Q: What does r2SCAN + spin-orbit coupling give for ZnAlCrS4 (space group #74)?
A: The anisotropy constant K is 0.039 MJ/m³ and the magnetocrystalline anisotropy energy is 0.030 meV per magnetic atom.

Q: What does HSE06+D3 give for C8H9IN2O3 (space group #2)?
A: The computed band gap E_g is 4.21 eV.

Task: estimate the DFT-HSE06 result for a Cr-on-Cu substitution (Cr_Cu) in tetragonal chalcocite (Cu2S) (remark: further charges may be stable).
Answer: (0/+1) CTL above the VBM 0.64 eV and (0/+1) CTL below the CBM 1.09 eV

Task: estimate the DFT-HSE06 result for Ca3MnSc3Se8 (space group #166).
Answer: computed band gap E_g 0.00 eV

Q: What does DFT-r2SCAN give for Ti3Ir2Sn3 (space group #189)?
A: The E_form is -0.56 eV atom⁻¹.

Task: estimate the DFT-r2SCAN result for TiAlGe (space group Cmcm).
Answer: free-carrier plasma frequency 4.33 eV, Fermi velocity v_F (rms) 5.41 ×10⁵ m/s, resistivity–mean free path product (ρλ) 15.3 ×10⁻¹⁶ Ω m², lowest Drude plasma frequency 3.51 eV, largest principal plasma frequency 5.19 eV and product of resistivity and electron mean free path along the most favourable axis 10.5 ×10⁻¹⁶ Ω m²

Q: What does DFT-r2SCAN give for Rb2KNpO4 (space group #12)?
A: The magnetic moment is 0.25 μB/atom.

Task: estimate the DFT-r2SCAN result for the (100) Zr3Al2O surface (space group #213).
Answer: WF 3.47 eV

Q: What does DFT-PBEsol give for BaLaNi2P2 (space group #164) (on the lattice of BaLaNi2As2)?
A: The minimum optical phonon frequency ω_min at the Γ point (imaginary modes negative) is 66.16 cm⁻¹.

Task: estimate the DFT-r2SCAN result for TaCoNiGa (space group #216) (on the lattice of TaCoNiAl).
Answer: magnetic moment 0.37 μB/atom

Task: estimate the r2SCAN+D3(BJ) result for LaSnSbO6 (space group #149) (remark: doubtful: it includes the strain energy of another functional's geometry).
Answer: E_form -2.41 eV atom⁻¹

Task: estimate the WC result for LaNiSb (space group #194).
Answer: density of states within about 0.2 eV of the Fermi energy 0.527 states/eV per atom